crystal	symmetry	system	method	remark	result
RbBiNb2O7	Pmc21	-	r2SCAN	-	energy above hull 0.0 meV/atom; cohesive energy 5.75 eV/atom; density 5.91 g/cm³; formation energy with spin-orbit coupling -2.453 eV/atom
TiNi$_7$	P$\bar{6}$m2	-	r2SCAN	-	states at the Fermi level per eV per atom of its element (Ti 3d) 0.32; states at the Fermi level per eV per atom of its element (Ni 3d) 1.55
magnesium orthosilicate	Fd$\bar{3}$m	point defect H$_\text{i}$, at the allowed chemical potentials that minimize its formation energy	r2SCAN with HSE06 band edges	-	formation energy with Fermi level in mid gap 1.94 eV
MnCoIrGa	F$\bar{4}$3m	-	r2SCAN	-	volume 13.1 Å³ per atom
Ag$_5$AuF$_4$	Cm	-	r2SCAN	-	largest Pockels coefficient 3.14 pm/V; largest n3r 58.2 pm/V; largest n3r over the permittivity along the field 5.13 pm/V
InAu$_7$Ge$_2$ (100)	I4/mmm	8.7-Å-thick slab	PBEsol	doubtful: the cells may differ in a second way, such as a distortion that only some of them made, so their differences needn't come from the stated change	work function 4.58 eV
TiPt$_2$Al	P4/mmm	(001)-plane biaxial strain: -3%	PBEsol	-	density of states within about 0.2 eV of the Fermi level 0.514 states/eV per atom; mean Fermi velocity 4.566 10⁵ m/s; mean in-plane stress, positive in tension -8.236 GPa
SrCaCd$_2$Pb$_2$	P3m1	-	r2SCAN	-	computed band gap 0.00 eV
LuRhPo	F-43m	-	r2SCAN	-	states at the Fermi level 0.049 per eV per atom
BaRh(PO$_4$)$_2$	C2/m	at a temperature of 300 K	r2SCAN	-	median speed (heat carriers along the worst direction) 1.8 km/s; median lifetime (heat carriers along the worst direction) 5.6 ps
orthorhombic SrRuO$_3$ (010)/cubic ScPd$_3$ (100)	-	-	r2SCAN+rVV10	-	work of separation 4.07 J/m²; shortest distance across 2.05 Å; contact potential 0.71 eV
Ac$_2$Zr$_2$O$_7$	Fd$\bar{3}$m	-	r2SCAN	-	electrons per atom (filled shells, Ac 6d) 1.0; band centre from the valence band top (filled shells, Ac 6d) -2.15 eV; electrons per atom (filled shells, Ac 5f) 0.4; band centre from the valence band top (filled shells, Ac 5f) -1.52 eV; electrons per atom (filled shells, Zr 4d) 1.7; band centre from the valence band top (filled shells, Zr 4d) -2.48 eV
tetragonal molybdenum digermanide	-	-	HSEsol	-	lowest optical phonon at the zone centre (negative if imaginary) 197.0 cm⁻¹
hexagonal InGaO$_3$	P6$_3$/mmc	under uniaxial strain of -0.75% in the [11$\bar{2}$0] direction	r2SCAN+D4	-	lowest optical phonon at the zone centre (negative if imaginary) 86.62 cm⁻¹; mean electronic relative permittivity 4.064; long-wavelength refractive index (mean over directions) 2.016
CrB-type ThRh	-	-	r2SCAN	-	permittivity at 633 nm (ε1) 2.8; permittivity at 633 nm (ε2) 25
YRh$_3$Si$_7$	R$\bar{3}$c	-	r2SCAN	-	energy of formation -0.70 eV per atom
ThZr$_2$F$_{12}$	C2/m	mobile holes (h⁺)	r2SCAN with spin–orbit coupling	The holes are so heavy that they may hop rather than move in bands, which the calculation assumes	Seebeck coefficient at 600 K (doping 1e+18 per cm³) 846 μV/K; Seebeck coefficient at 600 K (doping 1e+19 per cm³) 647 μV/K; Seebeck coefficient at 600 K (doping 1e+20 per cm³) 448 μV/K; Seebeck coefficient at 600 K (doping 1e+21 per cm³) 246 μV/K
BaSrCrTaO$_6$	F$\bar{4}$3m	-	PBEsol	not the ground state	lowest optical phonon at the zone centre (negative if imaginary) 75.01 cm⁻¹
Na$_3$LuF$_7$	Cm	-	HSE06	-	computed gap of one spin 8.87 eV
Ba$_2$CoPtN	P4/mmm	-	PET-OMat-S (machine-learned potential)	not the ground state; without LO-TO splitting	top optical phonon 775 cm⁻¹
MnSnO4	I-4m2	at 300 K	r2SCAN+U	-	lattice thermal conductivity within one 100 nm grain (a) 11 W/(m K); lattice thermal conductivity within one 100 nm grain (b) 11 W/(m K); lattice thermal conductivity within one 100 nm grain (c) 5.7 W/(m K)
magnesium sulfide	F$\bar{4}$3m	-	r2SCAN	-	rms displacement along one axis at 0 K (Mg) 0.060 Å; rms displacement along one axis at 0 K (S) 0.054 Å
HfWCr	Imma	-	r2SCAN	The state that began with all its spins parallel has lost its moments, and lies 11 meV per spin above this order in r2SCAN, which is far less than parallel spins do in the model. So its spins don't follow the model, and none of these values can be relied on	Curie Weiss temperature -296 K
La$_3$MgAlS$_7$	P6$_3$	-	r2SCAN	-	electron Frohlich coupling 2.15; electron polaron binding 76 meV; electron polaron mass 1.4 m_e; hole Frohlich coupling 2.11; hole polaron binding 74 meV; hole polaron mass 1.6 m_e
ordered Mg$_{0.4}$Cd$_{0.6}$S	Imm2	-	an optimally tuned hybrid with spin-orbit coupling	-	computed band gap 3.63 eV
Pb$_3$S$_2$I$_2$	C2/m	-	PET-MAD-S 1.6 (machine-learned potential)	-	bulk modulus 19 GPa
non-crystalline La$_{0.47}$Al$_{0.28}$Hf$_{0.25}$O$_{1.625}$	-	-	r2SCAN+rVV10	a learned potential made the glass	harmonic heat capacity (500 K) 0.410 J/(g K); harmonic heat capacity (600 K) 0.423 J/(g K)
C$_{10}$H$_{10}$Br$_4$I$_2$N$_2$O$_2$U	P$\bar{1}$	-	r2SCAN shifted to the HSE06 gap with spin–orbit coupling	-	refractive index at 589 nm (at 39° from c) 1.71; refractive index at 589 nm (at 49° from b) 1.90; refractive index at 589 nm (at 37° from a) 2.11
monoclinic gallium oxide	-	point defect S$_\text{O}$, crystallographic site 4i, (x, y, z) = (0.16, 0, 0.61)	DD-RSH-CAM	further charges may be stable	transition level above valence band (+2/0) 2.64 eV; transition level below conduction band (+2/0) 3.09 eV
CdHg$_2$Te$_3$ (100)	I$\bar{4}$m2	4.6-Å-thick slab	HISS	-	surface electron affinity 3.49 eV
V$_2$Cu$_3$Sb$_4$	P6$_3$/mmc	-	r2SCAN	-	resistivity times mean free path along worst axis 42.3 ×10⁻¹⁶ Ω m²
Bi$_2$PdO$_4$	P4/ncc	electrons in the conduction band	r2SCAN with spin–orbit coupling	The undoped crystal's own electrons and holes change the coefficient by 10 μV/K or more up to 10¹⁹ per cm³ at 300 K, up to 10²⁰ at 600 K and up to 10²⁰ at 900 K, and the second set's often at heavier doping and lower temperature too. Those values, of which some even have their sign reversed, hang on the gap, and on giving electrons and holes the same relaxation time. r2SCAN usually makes a gap too narrow. HSE06 gives these bands a gap of 1.43 eV	highest power factor over relaxation time (300 K) 6.7 ×10¹⁰ W/(m K² s); highest power factor over relaxation time (600 K) 19 ×10¹⁰ W/(m K² s); highest power factor over relaxation time (900 K) 30 ×10¹⁰ W/(m K² s)